First-principles data

crystal, symmetry, functional, result
Ru7Al intermetallic, Fmm2, GFN1-xTB (tight binding), conventional cell volume (Z = 4) 433.4 Å³
chalcopyrite CuBS2, -, r2SCAN+rVV10, unit-cell volume 222.7 Å³; number of formula units Z 4; volume per atom 13.92 Å³
Ca3LaSe4, Cmmm, DFT (PBEsol), unit cell volume (16 atoms) 412.7 Å³; volume per atom 25.79 Å³
cesium potassium fluoride (CsKF2), R-3m, DFT-LDA, volume of the conventional unit cell (hexagonal axes) 247.7 Å³; number of formula units Z 3
zinc beryllium selenide (ZnBeSe2), I-42d, r2SCAN meta-GGA, volume of the unit cell 316.2 Å³; number of atoms in the cell 16; volume per atom 19.76 Å³
PtPdCu3 intermetallic, Imm2, MACE-MPA-0 (machine-learned potential), unit-cell volume 135.5 Å³; number of atoms in the cell 10
magnesium nickel phosphide (Mg2Ni3P), R-3m, DFT (PBE), "volume of the conventional unit cell (hexagonal axes, 18 atoms) 234.2 Å³"
Na3LiB4C4, P-6m2, PET-OMAD-S (machine-learned potential), volume of the unit cell 109.6 Å³; number of atoms in the cell 12; volume per atom 9.136 Å³
sodium iridium silicide (NaIr2Si2), P4/mbm, r2SCAN meta-GGA, cell volume (10 atoms) 143.3 Å³
cubic K3Sb, -, DFT (PBEsol), unit cell volume (Z = 4) 592.2 Å³; volume per atom 37.01 Å³
IrBO3, P63/m, HSE06 hybrid DFT, volume of the conventional unit cell 106.4 Å³; number of atoms in the cell 10
barium aluminum tungsten oxide (Ba2AlWO6), Fm-3m, r2SCAN meta-GGA, unit cell volume (40 atoms) 500.0 Å³